Computed values

With SCAN, we obtain for infinite-layer CaCuO2 a conventional cell volume of 46.60 Å³ and a number of formula units Z of 1.